formula  symmetry  method  result
Y2Zn5Al  Cmcm  DFT-r2SCAN  volume of the unit cell (Z = 4) 600.0 Å³
ordered Cd0.25Hg0.5Zn0.25Te  P-4m2  DFT (LDA)  volume of the unit cell (8 atoms) 256.6 Å³
ScBiS  P4/nmm  LAK  volume of the unit cell 148.4 Å³; number of formula units Z 2; volume per atom 24.74 Å³
LaCd2ZnP3  Cmcm  r²SCAN+rVV10  volume of the unit cell 639.2 Å³; number of atoms in the cell 28; volume per atom 22.83 Å³
Rb2HI  R-3m  r²SCAN+rVV10  volume of the unit cell (hexagonal axes, Z = 3) 447.6 Å³; volume per atom 37.30 Å³
Cu3In2Ga3P2S6  P-4m2  r²SCAN+rVV10  volume of the unit cell (16 atoms) 321.3 Å³
Sc2(SO4)3  R-3  DFT-r2SCAN  volume of the unit cell (hexagonal axes, 102 atoms) 1493 Å³; volume per atom 14.64 Å³
Zr2Ag  Fmmm  PET-OMAD-S (machine-learned potential)  volume of the unit cell 246.6 Å³; number of formula units Z 4; volume per atom 20.55 Å³
Sc2InS  R-3m  DFT-r2SCAN  volume of the unit cell (hexagonal axes, 12 atoms) 250.4 Å³
chalcopyrite LiGaTe2  I-42d  r²SCANh  volume of the unit cell (Z = 4) 478.9 Å³; volume per atom 29.93 Å³
Cs2H2FCl3  Fmm2  rSCAN  volume of the unit cell 890.5 Å³; number of formula units Z 4
GaAl2B2As5  R3m  PET-OMat-S+D3(BJ) (machine-learned potential)  volume of the unit cell (hexagonal axes, Z = 3) 571.7 Å³
BaSrNi2Zn2Ge4  C222  DFT-PBEsol  volume of the unit cell 376.9 Å³; number of formula units Z 2; volume per atom 18.84 Å³
FeNiB2  I-4m2  MACE-MPA-0 (machine-learned potential)  volume of the unit cell (16 atoms) 124.5 Å³; volume per atom 7.779 Å³
SrAl2Te4  I422  DFT-PBEsol  volume of the unit cell 446.9 Å³; number of atoms in the cell 14
Y2GaSi2  Immm  DFT-r2SCAN  volume of the unit cell 204.5 Å³; number of atoms in the cell 10
zircon-type TbVO4  -  vdW-DF3-opt2  volume of the unit cell (Z = 4) 322.8 Å³; volume per atom 13.45 Å³
Li7Ge2O6F3  Cmc21  r²SCANh  volume of the unit cell (Z = 4) 737.3 Å³; volume per atom 10.24 Å³
CaHN  I4mm  PBEsol+D3  volume of the unit cell 67.22 Å³; number of atoms in the cell 6
Ti4InC3  P63/mmc  DFT-r2SCAN  volume of the unit cell (16 atoms) 201.1 Å³
MgZn3Se3Te  P3m1  DFT-HSE06  volume of the unit cell (8 atoms) 203.4 Å³
Ti2MoTc3  P4/mmm  DFT-r2SCAN  volume of the unit cell 89.04 Å³; number of formula units Z 1
YInSbAsO8  I-4m2  AM05  volume of the unit cell 327.4 Å³; number of formula units Z 2
MnGeAs2  I-42d  DFT-r2SCAN  volume of the unit cell 375.2 Å³; number of atoms in the cell 16
monoclinic InSe  -  PET-OMAD-S+D3(BJ) (machine-learned potential)  volume of the unit cell 190.3 Å³; number of formula units Z 4
La4P3  R-3m  r²SCAN+rVV10  volume of the unit cell (hexagonal axes, Z = 3) 646.0 Å³
Tl3Pm2ErTe6  C2/m  r²SCAN+rVV10  volume of the unit cell 834.7 Å³; number of atoms in the cell 24
NaBO2  R-3c  DFT-r2SCAN  volume of the unit cell (hexagonal axes, Z = 18) 769.0 Å³
AlB2-type CrB2  -  WC  volume of the unit cell 22.42 Å³; number of formula units Z 1
Ba2SnPbO6  P4/mmm  MACE-MPA-0 (machine-learned potential)  volume of the unit cell 155.9 Å³; number of formula units Z 1
kotulskite (PdTe)  -  r²SCAN+SOC  volume of the unit cell (Z = 2) 87.05 Å³; volume per atom 21.76 Å³
KCuHfTe3  Cmcm  DFT-r2SCAN  volume of the unit cell (24 atoms) 708.5 Å³